Calculated properties

Formula	Space group	Method	Remark	Result
yttrium manganese titanium oxide (Y₂MnTiO₆)	P4/mmm	GGA-PBE	-	cell volume V (Z = 1) 113.8 Å³
magnesium vanadium oxide (MgV₄O₁₀)	P2₁/m	r²SCAN	-	volume of the conventional unit cell 374.1 Å³; number of atoms in the cell 30
rubidium copper oxide (Rb₃CuO₂)	P4₁2₁2	r2SCAN+rVV10	-	cell volume V (24 atoms) 546.2 Å³
TaNbHf₂Se₆Te₂	P3m1	r2SCAN+rVV10	-	unit cell volume 597.8 Å³; number of atoms in the cell 24
Ag₃PS₄	Pmn2₁	DFT-LDA	-	unit cell volume (16 atoms) 317.5 Å³; volume per atom 19.85 Å³
Au₆As₂O₆SeS	R3	r²SCAN	-	unit cell volume (hexagonal axes) 910.5 Å³; number of formula units Z 3
MgPt₂Al intermetallic	P4/mmm	r²SCAN	-	conventional cell volume (4 atoms) 59.88 Å³; volume per atom 14.97 Å³
ScAu2	Fd-3m	SevenNet-l3i5 (machine-learned potential)	-	conventional cell volume (24 atoms) 472.6 Å³
SnSiO₄	I4̄	PBE+U	-	volume of the conventional unit cell 205.8 Å³; number of formula units Z 2
NiAgCu2	I4/mmm	GGA-PBE	-	unit-cell volume (Z = 2) 104.9 Å³
H4CuO2Cl2	C2/m	SevenNet-l3i5 (machine-learned potential)	not the ground state; doubtful: it relaxed to a cell whose proportions differ from the given one's by over 8%	cell volume (Z = 2) 262.4 Å³
cesium arsenide (Cs₃As)	P6₃/mmc	GGA-PBE	doubtful: it relaxed to a cell whose proportions differ from the given one's by over 8%	unit cell volume 433.9 Å³; number of formula units Z 2; volume per atom 54.24 Å³
strontium zinc silicide (SrZnSi)	P6₃/mmc	r²SCAN	-	volume of the conventional unit cell (6 atoms) 143.0 Å³
Cs₂PtIClBr₂	Pm	r2SCAN+D3(BJ)	-	unit cell volume 286.4 Å³; number of atoms in the cell 7; volume per atom 40.91 Å³
manganese iron zinc silicide (Mn₆FeZnSi₂)	I4/m	r²SCAN	-	volume of the unit cell 492.0 Å³; number of atoms in the cell 40
scandium nickel silicide (Sc₅Ni₄Si₆)	Immm	GGA-PBEsol	-	conventional cell volume 448.5 Å³; number of formula units Z 2
TaMn₄Al₃ intermetallic	P4/mmm	r²SCAN	doubtful: the run may have ended in a false, metastable or unconverged electronic or spin state	unit cell volume (Z = 1) 108.0 Å³; volume per atom 13.50 Å³
vanadium chromium aluminum boride (VCr₂AlB₄)	Pmmm	r²SCAN	-	unit cell volume (Z = 1) 70.72 Å³
antifluorite Rb₂Te	Fm3̄m	WC	-	unit-cell volume (12 atoms) 608.7 Å³; volume per atom 50.72 Å³
BaCa₂MgRh intermetallic	P4/mmm	r²SCAN	-	unit cell volume 164.7 Å³; number of formula units Z 1
RbK3Na2Sb2	P3m1	HSE	-	conventional cell volume (8 atoms) 310.5 Å³
lanthanum iron tin oxide (LaFeSnO₅)	C2/m	r2SCAN+U+rVV10	-	unit cell volume 1673 Å³; number of formula units Z 16; volume per atom 13.07 Å³
HfSi	P63/mmc	GGA-PBEsol	-	unit cell volume (4 atoms) 92.91 Å³; volume per atom 23.23 Å³
rock-salt KI	-	B3LYP	-	volume of the conventional unit cell 382.3 Å³; number of formula units Z 4